## tetragonal Cs2 F8 Np1 Rb1 (I-4m2)
r2SCAN results
modulus of the Np atomic spin moment with SO coupling: 1.68 Bohr magnetons
net spin magnetisation including spin-orbit coupling: 1.88 μB per formula unit

## tetragonal Co2 In1 Np2 (P4/mbm)
r2SCAN results
modulus of the Np atomic spin moment with SO coupling: 3.21 Bohr magnetons
modulus of the Co atomic spin moment with SO coupling: 1.22 Bohr magnetons
net spin magnetisation including spin-orbit coupling: 5.60 μB per formula unit

## K2PaBr2Cl4 (I4/mmm)
r2SCAN+rVV10 results
modulus of the Pa atomic spin moment with SO coupling: 0.84 Bohr magnetons
net spin magnetisation including spin-orbit coupling: 0.94 μB per formula unit

## Ba2CaReO6 (Fm-3m)
r2SCAN results
modulus of the Re atomic spin moment with SO coupling: 0.43 Bohr magnetons
net spin magnetisation including spin-orbit coupling: 0.96 μB per formula unit

## monoclinic Ce1 La2 Na3 Te6 (C2/m)
r2SCAN+rVV10 results
modulus of the Ce atomic spin moment with SO coupling: 1.03 Bohr magnetons

## tetragonal Au1 Ni8 (I4/mmm)
r2SCAN results
modulus of the Ni atomic spin moment with SO coupling: 0.80 Bohr magnetons
net spin magnetisation including spin-orbit coupling: 5.87 μB per formula unit

## rhombohedral Co6 Nb1 Ta6 (R-3m)
r2SCAN results
modulus of the Co atomic spin moment with SO coupling: 0.76 Bohr magnetons
net spin magnetisation including spin-orbit coupling: 1.37 μB per formula unit

## tetragonal Cr1 Ge1 O6 W1 (P42nm)
r2SCAN+U results
modulus of the Cr atomic spin moment with SO coupling: 2.41 Bohr magnetons
modulus of the W atomic spin moment with SO coupling: 0.46 Bohr magnetons

## cubic Cr1 Ti1 W2 (F-43m)
r2SCAN results
modulus of the Cr atomic spin moment with SO coupling: 1.69 Bohr magnetons

## orthorhombic Cu1 Fe1 Pt2 (Pmmm)
r2SCAN results
modulus of the Fe atomic spin moment with SO coupling: 3.42 Bohr magnetons
modulus of the Pt atomic spin moment with SO coupling: 0.33 Bohr magnetons
net spin magnetisation including spin-orbit coupling: 4.02 μB per formula unit

## Tl3CeBr6 (P21/c)
r2SCAN+U results
modulus of the Ce atomic spin moment with SO coupling: 1.00 Bohr magnetons
net spin magnetisation including spin-orbit coupling: 0.99 μB per formula unit

## orthorhombic Cr1 Ir1 Rh1 W1 (Pmmm)
r2SCAN results
modulus of the Cr atomic spin moment with SO coupling: 2.03 Bohr magnetons